At the r²SCAN+rVV10 level, ordered Rb0.6K0.4I in C2/m, no. 12 shows a volume of the unit cell (40 atoms) of 1857 Å³ and a volume per atom of 46.42 Å³.
According to MACE-MPA-0 (machine-learned potential), Ir16NiPt in C2/m, no. 12 has a cell volume of 514.3 Å³ and a number of atoms in the cell of 36.
According to r2SCAN, antiperovskite Mn3SnN in Pm-3m, no. 221 has a unit-cell volume (Z = 1) of 68.25 Å³ and a volume per atom of 13.65 Å³.
At the r2SCAN level, AgCrS2 in R3m, no. 160 shows a unit cell volume (hexagonal axes) of 219.8 Å³, a number of atoms in the cell of 12 and a volume per atom of 18.32 Å³.
According to r²SCAN+rVV10, CoZnPF in Cmc21, no. 36 has a unit-cell volume (Z = 12) of 581.3 Å³ and a volume per atom of 12.11 Å³.
According to HSE06, WGe2 in I4/mmm has a volume of the unit cell of 89.65 Å³ and a number of formula units Z of 2.
At the MS1 level, RbNaBe2P2 in P4mm, no. 99 shows a unit cell volume of 120.5 Å³ and a number of atoms in the cell of 6.
At the r2SCAN level, CaTiN2 in P4/nmm shows a cell volume V of 107.5 Å³ and a number of formula units Z of 2.
At the r2SCAN level, Li4TiMo12S16 in P-1, no. 2 shows a unit cell volume (Z = 1) of 568.3 Å³.
At the HSE06 level, Ca3MgAg2 in P4/mmm shows a unit cell volume of 169.1 Å³ and a number of formula units Z of 1.
According to r2SCAN, La3ThZn2 in Fmm2, no. 42 has a unit cell volume (24 atoms) of 671.8 Å³.
According to r2SCAN, Sr4In5La in P4/mmm, no. 123 has a unit-cell volume of 328.9 Å³, a number of formula units Z of 1 and a volume per atom of 32.89 Å³.
According to SevenNet-0 (machine-learned potential), Ga4AlP5 in Cm has a volume of the unit cell of 417.6 Å³ and a number of formula units Z of 2.
At the r²SCAN+rVV10 level, BaAlSi in P-6m2, no. 187 shows a unit-cell volume of 82.77 Å³, a number of atoms in the cell of 3 and a volume per atom of 27.59 Å³.
At the PET-OMAD-S (machine-learned potential) level, RbCdPBr3Cl3 in P1, no. 1 shows a unit cell volume of 296.7 Å³ and a number of formula units Z of 1.
At the HISS level, D022-type Ni3Al (remark: doubtful: it relaxed to a cell whose proportions differ from the given one's by over 8%) shows a unit cell volume of 86.82 Å³ and a number of atoms in the cell of 8.
At the SevenNet-0 (machine-learned potential) level, Pb3Ga2O6 in I4/mmm, no. 139 shows a unit cell volume of 321.5 Å³, a number of formula units Z of 2 and a volume per atom of 14.61 Å³.
At the r2SCAN level, RbKOsF6 in P312, no. 149 shows a volume of the conventional unit cell (9 atoms) of 183.1 Å³.
According to r2SCAN, Lu2O2(CN2) in P-3m1, no. 164 has a volume of the conventional unit cell (Z = 1) of 92.33 Å³ and a volume per atom of 13.19 Å³.
At the r²SCAN+D4 level, LaO(IO3) in Cc, no. 9 shows a volume of the conventional unit cell of 1111 Å³, a number of formula units Z of 12 and a volume per atom of 15.43 Å³.
At the HSE06 level, NaSb in P21/c, no. 14 shows a volume of the unit cell of 477.0 Å³ and a number of formula units Z of 8.
At the r²SCAN+rVV10 level, RbN4Br in P4/mmm, no. 123 shows a unit cell volume of 154.0 Å³ and a number of formula units Z of 1.
According to PBEsol, Ni2Pd2SbAs in P4mm has a volume of the conventional unit cell of 89.33 Å³ and a number of formula units Z of 1.
At the r²SCAN+rVV10 level, Cs2S2 in P41212, no. 92 shows a unit-cell volume of 657.6 Å³ and a number of formula units Z of 4.
According to r²SCAN-L, Li2ZrF6 in P-31m has a cell volume (9 atoms) of 97.40 Å³.
At the PET-OMAD-S (machine-learned potential) level, NbSnS2 in P63/mmc, no. 194 shows a conventional cell volume (Z = 2) of 163.2 Å³.
At the r²SCAN-L level, Ra2ScSbO6 in Fm-3m, no. 225 shows a unit cell volume of 579.5 Å³, a number of atoms in the cell of 40 and a volume per atom of 14.49 Å³.
At the r²SCAN+rVV10 level, K4AgCl5 in I4 shows a unit cell volume (Z = 2) of 562.8 Å³.
According to r2SCAN, CrZn2 in C2/m, no. 12 has a cell volume V of 170.8 Å³ and a number of formula units Z of 4.
At the r2SCAN level, Cu5Zn4Ga in P4/mmm shows a conventional cell volume of 125.8 Å³, a number of atoms in the cell of 10 and a volume per atom of 12.58 Å³.
According to RPBE, hcp Mg has a conventional cell volume (2 atoms) of 47.05 Å³.
According to r2SCAN, Mn3Fe3Co5Si5 in R3m has a unit cell volume (hexagonal axes, 48 atoms) of 512.8 Å³ and a volume per atom of 10.68 Å³.